Calculated properties

Compound, Space group, Case, Theory, Remark, Result
CsInSnBr6, P312, -, r2SCAN+rVV10, -, energy above hull 70 meV/atom; cohesive energy 2.91 eV/atom; density 3.84 g/cm³; formation energy with spin-orbit coupling -1.148 eV/atom
filled skutterudite BaIr4As12, -, -, DFT (r2SCAN), -, nearest neighbours (Ir–As) 2.49 Å; nearest neighbours (Ba–As) 3.30 Å
La2MgIr4P3, P-4m2, -, DFT (r2SCAN), -, permittivity at 633 nm (ε1) 11; permittivity at 633 nm (ε2) 15
Zr3O3N2, Cmcm, O self-interstitial (O_i), r2SCAN with HSE06 band edges, -, transition level above valence band (0/-2) 1.75 eV; transition level below conduction band (0/-2) 2.33 eV
Rb2PdH2, I4/mmm, "(001) surface, 6.3 Å film", HISS, -, calculated band gap 1.73 eV
BaCa2Br6, P-31m, +1.2% uniaxial strain along [0001], PET-OMat-S (machine-learned potential), -, "energy relative to the unstrained cell 0.202 meV/atom; uniaxial stress, positive in tension 0.143 GPa"
Mg2ZnO3, Immm, -, DFT (r2SCAN), -, longest distance from Zn to its first shell of neighbours 2.141 Å
YRu4B4, I41/acd, -, DFT-PBEsol, -, superconducting gap 0.98 meV; gap spread 32 %; London penetration depth 110 nm; coherence length 21 nm; Sommerfeld coefficient with phonon enhancement 31 mJ/(K² mol of formula units); states of both spins at Fermi level 0.86 per eV per atom
rubidium dibromoiodide, R-3m, on the lattice of CsIBr2, DFT-PBEsol, without LO-TO splitting, top optical phonon 169 cm⁻¹
AuIn2(111)–WSSe monolayer (Se side down) interface, -, -, r2SCAN+rVV10, -, unrelaxed work of separation 0.410 J/m²; spacing 2.97 Å; work function of the contact 4.21 eV; change of vacuum level on adding the sheet 0.644 eV
CdIn2SiAs4, I-42m, electrons, r2SCAN+SOC, "The undoped crystal's own electrons and holes change the coefficient by 10 μV/K or more up to 10¹⁸ per cm³ at 900 K, and the second set's often at heavier doping and lower temperature too. Those values hang on the gap, and on giving electrons and holes the same relaxation time. r2SCAN usually makes a gap too narrow. HSE06 gives these bands a gap of 0.94 eV", Seebeck coefficient at 900 K (doping 1e+18 per cm³) -262 μV/K; Seebeck coefficient at 900 K (doping 1e+19 per cm³) -124 μV/K
PdN2O2, R-3m, -, r2SCAN+rVV10, -, quadrupole coupling size (O) 3.82 MHz; highest NQR line (O) 1.14 MHz
Sc2GeS4, Pnma, -, DFT (r2SCAN), -, isochoric specific heat at 298 K 0.546 J/(g K)
TiVW, P4/nmm, -, DFT (r2SCAN), -, mean Bader charge (Ti) 0.86 e; mean Bader charge (V) 0.54 e; mean Bader charge (W) -1.40 e
Se2S, C2, -, r2SCAN+rVV10, -, shear modulus 10.1 GPa; Young's modulus 25.9 GPa; Poisson ratio 0.28; density 4.04 g/cm³; hydrostatic bulk modulus 13.4 GPa; universal anisotropy index 9.0
FrRb4I5, R-3m, -, r2SCAN+rVV10, -, mean electron mass 0.38 electron masses
La2Ag4ZnGa3, P-4m2, -, DFT (r2SCAN), -, states at the Fermi level per eV per atom of its element (La 5d) 1.27; states at the Fermi level per eV per atom of its element (La 4f) 0.10; states at the Fermi level per eV per atom of its element (Ag 4d) 0.090; states at the Fermi level per eV per atom of its element (Zn 3d) 0.009; states at the Fermi level per eV per atom of its element (Ga 4s) 0.037; states at the Fermi level per eV per atom of its element (Ga 4p) 0.75
ZrTaC2, R-3m, dilute Cu impurity, DFT (r2SCAN), -, heat of solution of Cu 2.30 eV; heat of solution of Cu at saturation 2.30 eV; change of volume by one atom of Cu 8.8 Å³; excess of the heat at saturation over that from the element 0.00 eV
SrYAuTe2Se, Cmcm, -, r2SCAN+rVV10, -, "band centre from the valence band top (filled shells, Te 5p) -2.57 eV; electrons per atom (filled shells, Se 4p) 4.9; band centre from the valence band top (filled shells, Se 4p) -3.35 eV"
bismuth niobate, Cmc21, -, DFT (r2SCAN), -, hole mass (harmonic mean over directions) 1.474 m_e; median energy of the optical transitions 6.188 eV
Sr2Pt2Zn3, C2/m, -, DFT (r2SCAN), -, elastic constant (C11) 96.4 GPa; elastic constant (C12) 39.1 GPa; elastic constant (C13) 38.2 GPa; elastic constant (C22) 127 GPa; elastic constant (C23) 76.8 GPa; elastic constant (C33) 98.3 GPa
YLiSTe, R-3m, -, DFT (r2SCAN), -, volume 25.1 Å³ per atom
Rb2Pd(NO2)2Cl2, Cmce, hole-type charge carriers, HSE06+SOC, -, Seebeck coefficient at 600 K (doping 1e+18 per cm³) 744 μV/K; Seebeck coefficient at 600 K (doping 1e+19 per cm³) 545 μV/K; Seebeck coefficient at 600 K (doping 1e+20 per cm³) 346 μV/K; Seebeck coefficient at 600 K (doping 1e+21 per cm³) 138 μV/K
ordered Cd0.25Hg0.75Te, I-42m, at 1 GPa, Stillinger-Weber (force field), -, lowest optical phonon at the zone centre (negative if imaginary) 56.44 cm⁻¹